RbSbO2 [C2/c] was studied in HSE06, where its total magnetic moment equals 0.00 μB/formula unit.
Mn2Co2GaAl3 [C2/m] was studied in r2SCAN, where its net moment per formula unit equals 0.00 μB.
Within r2SCAN, ZrHg [P4/mmm, tetragonal] is found to have a net magnetic moment of 0.00 μB per formula unit.
Within r2SCAN, RhCoAl2 [C2/m, monoclinic] (remark: not the ground state) is found to have a total magnetic moment of 1.32 μB/formula unit.
Within HSEsol, Mg3ZnSe4 [P-43m] is found to have a magnetic moment of 0.00 μB per formula unit.
Within r2SCAN, Hf12AgC8S8 [R-3m, rhombohedral] is found to have a magnetic moment per formula unit of 0.00 μB.
MoVS4 [P-6m2, hexagonal] was studied in rev-vdW-DF2, where its total magnetic moment equals 0.70 μB per formula unit.
Within N12, K2MnCl4Br2 [I4/mmm, tetragonal] (remark: another spin order may be lower) is found to have a total magnetic moment of 3.00 μB/formula unit.
LaCo2AsN [Cmcm, orthorhombic] was studied in PBEsol (remark: other calculations of this phase find no net moment), where its net moment equals 1.43 μB/formula unit.
Ba5Nb3O12F [P63/m, hexagonal] was studied in r²SCAN+rVV10, where its magnetic moment equals 0.00 μB per formula unit.
CONBr [Cm, monoclinic] was studied in r²SCAN+rVV10, where its net moment equals 0.00 μB/formula unit.
Within r2SCAN, CaAg2Bi2 [P4/nmm, tetragonal] is found to have a total magnetic moment of 0.00 μB/formula unit.
Within r2SCAN, CaTiTeO6 [P21/c] is found to have a net moment of 0.00 μB/formula unit.
Within r2SCAN, PdTl [P63/mmc, hexagonal] is found to have a magnetic moment of 0.00 μB per formula unit.
PrVO3 [Pm-3m] was studied in SCAN (remark: another spin order may be lower), where its net moment equals 4.0 μB per formula unit.
KTlF4 [P4/mmm] was studied in r2SCAN, where its net magnetic moment equals 0.00 μB per formula unit.
Within r²SCAN+U, CoIBr [I212121, orthorhombic] is found to have a net moment of 0.00 μB/formula unit.
Ba8Ca8La8Bi7SbO48 [C2/m] was studied in r²SCANh, where its total spin moment per formula unit equals 0.00 μB.
ErZnAsO [R-3m, rhombohedral] was studied in PBEsol+SOC (remark: another spin order may be lower), where its net magnetic moment equals 2.62 μB/formula unit.
Within r2SCAN, WRh7 [Cmmm, orthorhombic] is found to have a net magnetic moment of 0.00 μB per formula unit.
Within vdW-DF-cx, CaCoOS [Cmc21, orthorhombic] is found to have a magnetic moment of 0.00 μB per formula unit.
Within r2SCAN, K2NaUF6 [Fm-3m, cubic] (remark: another spin order may be lower) is found to have a magnetic moment of 2.86 μB/formula unit.
Ca2VO3 [Immm, orthorhombic] was studied in HSE06, where its magnetic moment equals 0.00 μB/formula unit.
Within r2SCAN, BiScTiO6 [I4, tetragonal] is found to have a net magnetic moment of 0.00 μB/formula unit.